Calculated properties

Formula & Symmetry & Theory & Remark & Result \\
\hline
Br$_2$Fr$_2$K$_2$O & No. 139 & PET-MAD-S 1.6 (machine-learned potential) & - & cell volume V 526.1 Å³; number of atoms in the cell 14 \\
MgS$_2$Sn & No. 47 & r²SCAN & - & cell volume V (12 atoms) 255.5 Å³ \\
Ag$_5$F$_6$Li & No. 12 & r²SCAN & - & cell volume V 318.7 Å³; number of formula units Z 2 \\
Ru$_2$Si$_2$Yb & No. 139 & r²SCAN & - & cell volume V (Z = 2) 165.3 Å³ \\
LiGaTe2 & P-42c & r²SCAN+rVV10 & - & cell volume V 467.2 Å³; number of atoms in the cell 16 \\
Ag$_3$C$_6$K$_2$Na & No. 12 & GGA-PBEsol & - & cell volume V 524.1 Å³; number of formula units Z 2; volume per atom 21.84 Å³ \\
NaAgZn2F6 & P4/mmm & HSE06 & - & cell volume V (10 atoms) 130.5 Å³ \\
NaMnO2 & P2/c & SevenNet-l3i5+D3(BJ) (machine-learned potential) & - & cell volume V (8 atoms) 88.39 Å³ \\
HgSe2 & Pa-3 & r²SCAN+rVV10 & - & cell volume V (Z = 4) 304.7 Å³ \\
Al$_2$InNP$_2$ & No. 44 & r²SCAN & - & cell volume V 219.1 Å³; number of atoms in the cell 12 \\
Ag$_3$NbO$_4$ & No. 15 & r²SCAN & - & cell volume V 887.7 Å³; number of atoms in the cell 64 \\
NTi & No. 160 & GGA-PBEsol & - & cell volume V (hexagonal axes) 112.9 Å³; number of atoms in the cell 12 \\
AgBi$_2$CuNa$_4$ & No. 12 & r²SCAN+rVV10 & - & cell volume V 411.5 Å³; number of formula units Z 2 \\
CCl$_2$Se$_4$ & No. 33 & rVV10 & - & cell volume V (28 atoms) 708.3 Å³ \\
Ag2RhHfO5 & P1 & r²SCAN & - & cell volume V 929.5 Å³; number of atoms in the cell 72 \\
CuMgSe$_2$ & No. 31 & PET-MAD-S 1.6 (machine-learned potential) & - & cell volume V (8 atoms) 185.9 Å³ \\
Al$_2$Cu & No. 71 & GGA-PBEsol & - & cell volume V 85.29 Å³; number of formula units Z 2 \\
Pt2Se3S & P2/m & BEEF-vdW & doubtful: it relaxed to a cell whose proportions differ from the given one's by over 8% & cell volume V 287.7 Å³; number of formula units Z 2 \\
As$_2$Ge$_2$Mg & No. 141 & r²SCAN+rVV10 & - & cell volume V (Z = 4) 485.2 Å³ \\
Cs2LiMnO4 & Cmc21 & r²SCAN & - & cell volume V (32 atoms) 592.6 Å³; volume per atom 18.52 Å³ \\
Ag$_4$CaSr$_3$ & No. 6 & r²SCAN & - & cell volume V 728.6 Å³; number of formula units Z 3 \\
shandite-type Pb$_2$Pd$_3$Se$_2$ & - & r²SCAN & - & cell volume V (hexagonal axes, 21 atoms) 458.1 Å³; volume per atom 21.82 Å³ \\
C$_3$Si$_2$ & No. 160 & Tersoff (force field) & doubtful: it relaxed to a cell whose proportions differ from the given one's by over 8% & cell volume V (hexagonal axes, 30 atoms) 300.9 Å³ \\
RhRuTe4 & P21/c & r²SCAN & - & cell volume V (Z = 2) 270.6 Å³ \\
Cl$_5$Pb$_2$Rb & No. 14 & r²SCAN & - & cell volume V (Z = 4) 917.8 Å³ \\
NiAs-type CrTe & - & PET-OMat-S (machine-learned potential) & - & cell volume V 93.10 Å³; number of formula units Z 2 \\
Hf$_2$N$_3$Y & No. 139 & OFR2 & - & cell volume V 146.8 Å³; number of atoms in the cell 12 \\
Sc4Sb3S & Cmmm & GGA-PBEsol & - & cell volume V 361.4 Å³; number of formula units Z 2; volume per atom 22.59 Å³ \\
KCu2SiSe4 & I-42m & r²SCAN+rVV10 & - & cell volume V 358.9 Å³; number of atoms in the cell 16; volume per atom 22.43 Å³ \\
CoMn$_2$ & No. 139 & r²SCAN & - & cell volume V (6 atoms) 75.30 Å³ \\
Y3IrAg2 & P-3m1 & r²SCAN & - & cell volume V 133.4 Å³; number of formula units Z 1; volume per atom 22.24 Å³ \\
AlBaHSn & No. 156 & PET-MAD-S 1.6 (machine-learned potential) & - & cell volume V (4 atoms) 97.35 Å³ \\